DFT results

Calculations on Ti5Be2B8 in Amm2 (element: Ti) with r²SCAN, harmonic yield a r2SCAN rms vibrational amplitude of Ti per Cartesian direction at 298 K of 0.048 Å.
Calculations on Ba₃NdIrO₆ in #167 with HSE06 (remark: 4f levels left out) yield a computed VBM–CBM gap of 3.05 eV.
Calculations on Hf-La-Al-O glass (cation ratio Hf:La:Al = 48:38:14) with r²SCAN with HSE06's shift (remark: a learned potential made the glass) yield a computed Eg (Tauc) of 5.507 eV and an index of refraction (n) for 633 nm light of 2.015.
With r²SCAN+rVV10 with HSE06 band edges, we obtain for trigonal Te(101̄0)/hexagonal Al₅C₃N(0001) a ΔEv (Te relative to Al₅C₃N) of 0.353 eV and a ΔEc (Te relative to Al₅C₃N) of -1.54 eV.
With r²SCAN, we obtain for Tl2MoO6 in C2/c a computed smallest direct band-gap energy Eg,dir of 1.25 eV.
With r²SCAN+rVV10, we obtain for RaCN₂ in #166 a formation enthalpy of -0.86 eV atom⁻¹.
With HSE06, we obtain for CaLaCuS₃ in #62 a computed smallest direct band-gap energy Eg,dir of 1.93 eV and a computed energy gap including spin-orbit interaction of 1.93 eV.
With r²SCAN, we obtain for Ca2MgAu2Ga3 in Cm a PDOS(EF) of calcium 3d orbitals per eV per atom of Ca of 0.41, a PDOS(EF) of gold 5d orbitals per eV per atom of Au of 0.076, a PDOS(EF) of gallium 4s orbitals per eV per atom of Ga of 0.045 and a PDOS(EF) of gallium 4p orbitals per eV per atom of Ga of 0.50.
Calculations on LaGaF6 in Fm-3m with r²SCAN (remark: has imaginary modes) yield a high-frequency dielectric constant of 1.98, an ε_ion of 4.24, a refractive index of 1.41, a Δn of 0.000, a R (below Eg) of 0.029 and an electronic polarizability of 8.85 Å³ per formula unit.
With r²SCAN, we obtain for Ag2O3 in Fdd2 (+3% uniaxial strain along [001], other dimensions held) a minimum optical phonon frequency ω_min at the Γ point (imaginary modes negative) of 108.0 1/cm.
Calculations on BiSc₁₅In₃₂O₇₂ in #143 with r²SCAN yield a net magnetic moment μ of 0.00 μB/atom.
With LDA, we obtain for BaGaSb in P3m1 a formation enthalpy of -0.73 eV atom⁻¹.
With PET-OMAD-S (machine-learned potential), we obtain for B₅N₃AsP in #38 (remark: doubtful: the cell and its end members may not have kept one structure) a ΔH_mix relative to B₅N₃P₂ (Cm) and B₅N₃As₂ (Cm) of 17.43 meV per atom.
With r²SCAN, we obtain for BaRuIrO6 in P312 a Ba-site Vzz of -5.49 ×10²¹ V/m², an EFG asymmetry parameter η at the Ba site of 0.00, a Ba quadrupolar coupling constant CQ (absolute value) of 31.4 MHz, a position of the highest-frequency peak in the barium NQR spectrum of 15.7 MHz, a Ru-site Vzz of 4.43 ×10²¹ V/m² and an EFG asymmetry parameter η at the Ru site of 0.00.
Calculations on LiAc₄PtO₈ in #65 with HSE06 yield a magnitude of the largest Pt magnetic moment within atomic spheres of 0.44 Bohr magnetons.
Calculations on RuTeSe in #43 with r²SCAN yield a number of 4p electrons per selenium atom in filled states of 4.2 and a band center ε_4p − E_VBM of occupied Se states of -3.97 eV.
Calculations on (NH4)2NaVF6 in C2/m with r²SCAN+U yield a valence band effective density of states Nv at 300 K of 1.3e+21 per cm³ and a splitting between the top valence band and the next same-spin band of 0.02 eV.
Calculations on the (010) surface of beta-BiFeO3 in Pnma (ending in half a plane of BiO over O) with r²SCAN+U yield a surface energy σ of 0.90 J/m^2.
With r²SCAN, we obtain for Y4CAsS2 in I4/mmm a wavelength of the dip in reflectivity of 480 nm and a reflectance at the local minimum of the reflection spectrum of 24 %.
Calculations on a neutral Ta vacancy in KTaO₃ in #65 (40-atom host supercell) with r²SCAN yield an average nearest-neighbor outward relaxation at the defect site of -0.204 Å and a greatest distance moved by any host atom of 1.631 Å.
Calculations on Th3P4-type Nd₃Te₄ with GGA-PBEsol yield a formation enthalpy of -1.46 eV atom⁻¹.
With GAM, we obtain for CaCuCl₆ in #148 (remark: doubtful: the average over energy may be far from the value at the Fermi level itself, and can even change the other way) a DOS near EF (about ±0.2 eV) of 0.987 states/eV per atom.
With r²SCAN+rVV10, we obtain for RbNaCeBr₆ in #163 a number of 4p electrons per rubidium atom in filled states of 6.0, a band center ε_4p − E_VBM of occupied Rb states of -8.69 eV, a number of 5d electrons per cerium atom in filled states of 2.0, a number of 4f electrons per cerium atom in filled states of 1.0, a band center ε_4f − E_VBM of occupied Ce states of -0.52 eV and a number of 4p electrons per bromine atom in filled states of 5.4.
Calculations on IrGa in P63/mmc with GGA-PBEsol yield a minimum optical phonon frequency ω_min at the Γ point (imaginary modes negative) of 124.3 1/cm.
With r²SCAN, we obtain for PtAg₄ in #166 a V/N of 16.7 Å^3/atom.
With r²SCAN, we obtain for Mg₈Pt₂Au in #12 an average volume of magnesium atoms by Bader partitioning of 7.2 Å³, an average volume of platinum atoms by Bader partitioning of 50.3 Å³ and an average volume of gold atoms by Bader partitioning of 49.7 Å³.
Calculations on ScBiSb2Se2Te4 in Pm (+1% biaxial strain in the (010) plane) with r²SCAN+D3(BJ) yield a minimum optical phonon frequency ω_min at the Γ point (imaginary modes negative) of 38.28 1/cm.
Calculations on TlFeMo2O8 in Pnma with r²SCAN+U yield an elastic stiffness C11 of 48.6 GPa, an elastic stiffness C12 of 30.4 GPa, an elastic stiffness C13 of 5.5 GPa, an elastic stiffness C22 of 110 GPa, an elastic stiffness C23 of 9.4 GPa and an elastic stiffness C33 of 40.7 GPa.
With r²SCAN, we obtain for a (1 1 0)-oriented ZnBe₃Te₄ surface in #31 a surface energy σ of 0.36 J/m^2.
With r²SCAN, we obtain for Sc₅ZrRu₆ in #71 an elastic stiffness C11 of 242 GPa, an elastic stiffness C12 of 92.7 GPa, an elastic stiffness C13 of 141 GPa, an elastic stiffness C22 of 288 GPa, an elastic stiffness C23 of 93.7 GPa and an elastic stiffness C33 of 242 GPa.
With r²SCAN, we obtain for FeMoN₂ in #194 an energy above hull (E_hull) of 0.0 meV per atom, an energy of cohesion of 5.37 eV atom⁻¹ and a mass density of 7.69 g cm⁻³.
Calculations on BaMg₁₁Pd in #12 with r²SCAN yield an unscreened Drude plasma frequency ħω_p of 4.29 eV, a smallest principal value of unscreened ħω_p of 3.96 eV, a lowest plasmon energy of 10.22 eV, a plasmonic quality factor −ε1/ε2 at 633 nm of 1.3, a solar-weighted absorptance of an optically thick sample of 22 % and a luminous transmittance of a 10 nm thick film of 27 %.